DFT results

Within the Boltzmann equation for a metal (on r²SCAN's electron-phonon coupling, with PBEsol's spin-orbit correction), NiSb2 (nickel diantimonide) [Pnnm, orthorhombic] is found to have a mean free path of electrons at 300 K of 11.8 nm, a phonon-limited resistivity at 300 K of 15.15 μΩ cm, a resistivity at 300 K of a square wire 8 nm wide in r2SCAN, with any correction for spin-orbit coupling of 27.1 μΩ cm, a Drude lifetime of the electrons at 300 K in r2SCAN, with any correction for spin-orbit coupling of 15.1 fs, a ratio of the highest to the lowest resistivity by direction in r2SCAN, with any correction for spin-orbit coupling of 1.29 and a phonon-limited resistivity at 300 K along the best direction in r2SCAN, with any correction for spin-orbit coupling of 13.06 μΩ cm.
zinc indium sulfide (ZnIn5S8) [F-43m, cubic] was studied in phonons alone in PBEsol, at 300 K, where its mean free path of electrons at 300 K equals 5.6 nm.